DFT results

We ran DFT-r2SCAN on the (100) surface of GdPd2Ag [P4/mmm] and found that its surface energy σ is 1.14 J/m².
We ran B1WC on AgAuI2 (silver gold iodide) [C2/m, No. 12] and found that its calculated band-gap energy is 3.14 eV.
We ran mBEEF on intermetallic Pt2CuAl [P4/mmm, No. 123] and found that its volume per atom is 13.3 Å³/atom.
When orthorhombic Ag2SiO3(001) covered by cubic Rh2P(110) is calculated with r2SCAN+rVV10 with HSE06 band edges (remark: this method failed a lab check: a barrier's change between two metals on one substrate), the electron barrier height is 1.17 eV and the hole barrier height is 0.85 eV.
When La3Ni8Zn [R3m] is calculated with DFT-r2SCAN, the real permittivity ε′ at 633 nm is 2.7 and the dielectric loss factor ε″ at 633 nm wavelength is 25.
We ran DFT-r2SCAN on Ca5Sn2P6 (calcium tin phosphide) [Pbam, No. 55] and found that its u_rms(P) along a at 298 K is 0.097 Å, its b-axis RMS displacement of P at 298 K is 0.098 Å and its root-mean-square displacement of phosphorus along the c axis at 298 K is 0.093 Å.
When intermetallic Ir3CuZn4 [I4/mmm, No. 139] is calculated with DFT-r2SCAN, the volume per atom is 13.3 Å³/atom.
When Mg replacing Ga in CuPt-ordered Ga0.5Al0.5As (under the most favorable growth conditions for the defect) is calculated with r2SCAN with HSE06 band edges, the defect formation energy with EF halfway between the VBM and CBM is 0.41 eV.
When Cu3AsS4 [P-43m] (+1% uniaxial strain along [110]) is calculated with DFT-PBEsol, the frequency of the lowest Γ-point optical mode (negative values denote imaginary frequencies) is 80.12 1/cm.
We ran DFT-r2SCAN on Mg2Co3CrS8 (magnesium cobalt chromium sulfide) [R-3m, No. 166] and found that its mean combined spin moment of each Cr atom and the polarization it induces is 3 μB.
We ran r2SCAN+rVV10 on C24H16Br4Cu2FeN8 [P-1] and found that its bulk-to-shear modulus ratio is 2.64, its longitudinal wave speed cL is 3.59 km s⁻¹, its shear wave velocity is 1.80 km s⁻¹, its mean sound velocity vm is 2.02 km s⁻¹, its TD is 265 K and its κph,min is 0.78 W m-1 K-1.
When Ba3Bi2O (barium bismuth oxide) [Cmcm, No. 63] is calculated with r2SCAN+rVV10, the real permittivity ε′ at 633 nm is 4.9 and the dielectric loss factor ε″ at 633 nm wavelength is 2.4.
We ran r2SCAN+U on BaWF5 (barium tungsten fluoride) [C2/c, No. 15] and found that its modulus of rigidity is 13.7 GPa, its Young's modulus E is 37.8 GPa, its Poisson ratio (ν) is 0.38, its density ρ is 5.01 g/cc, its modulus of hydrostatic compression is 52.7 GPa and its elastic anisotropy index Aᵁ is 37.
When PdZr6Cl15 (palladium zirconium chloride) [Im-3m, No. 229] is calculated with r2SCAN+rVV10, the absorptive part of the interband relative permittivity at 3 eV is 4.7 and the absorptive part of the interband relative permittivity at 5 eV is 6.5.
We ran PBEsol+DMFT on P substituting for O (next to 2 Ru and 1 W) in RuWO5 [Amm2] (1 in 20) and found that its max. long-lived d moment (PM state) is 0.297 μB and its maximum instantaneous local moment of a d shell is 1.587 μB.
We ran r2SCAN+rVV10 on Na2Tl2Cl7 (sodium thallium chloride) [C2/m, No. 12] and found that its volume per atom is 30.5 Å³/atom.
When conduction-band electrons in Ca2PtO4 (calcium platinum oxide) [Cmmm, No. 65] is calculated with r2SCAN with spin–orbit coupling, the S (600 K, doping 1e+18 cm⁻³) is -766 μV/K, the S (600 K, doping 1e+19 cm⁻³) is -568 μV/K, the S (600 K, doping 1e+20 cm⁻³) is -370 μV/K and the S (600 K, doping 1e+21 cm⁻³) is -181 μV/K.
When Sr2Zn3GaGe4 (strontium zinc gallium germanide) [P-4m2, No. 115] is calculated with DFT-r2SCAN, the volume per atom is 20.6 Å³/atom.
When intermetallic LaRh2Zn2 [I4/mmm, No. 139] is calculated with DFT-r2SCAN, the C11 is 145 GPa, the C12 is 98.0 GPa, the C13 is 84.6 GPa, the C33 is 167 GPa, the C44 is 16.5 GPa and the C66 is 44.7 GPa.
We ran DFT-r2SCAN on orthorhombic perovskite calcium ruthenium trioxide (for T = 600 K) and found that its median phonon MFP for thermal transport is 15 nm, its median group velocity of heat-carrying phonons is 3.6 km s⁻¹ and its median τ of heat-carrying phonons is 3.6 ps.
When CaZnZr2N4 (calcium zinc zirconium nitride) [Cmcm, No. 63] (for T = 300 K) is calculated with DFT-r2SCAN, the percentage ratio of third-order to harmonic forces under classical thermal sampling is 13, the percent of heat-carrying phonon scattering due to four-phonon processes is 18 and the tunnelling contribution as a percentage of thermal conductivity is 19.
When Bi on Pb's site in tetragonal PbTiO3 [P4mm] is calculated with r2SCAN with HSE06 band edges (remark: further charges may be stable), the no. of unpaired e⁻ (charge +1) is 0.00 and the no. of unpaired e⁻ (charge 0) is 1.
When La3YO6 (lanthanum yttrium oxide) [Ia-3, No. 206] is calculated with DFT-r2SCAN, the modulus of rigidity is 45.9 GPa, the Young's modulus E is 123 GPa, the Poisson ratio (ν) is 0.33, the density ρ is 5.70 g/cc, the modulus of hydrostatic compression is 123 GPa and the elastic anisotropy index Aᵁ is 0.09.
When a sheet of Hf2S3Te [C2/m] (3 layers) is calculated with HSE06+D3, the calculated band-gap energy is 0.50 eV.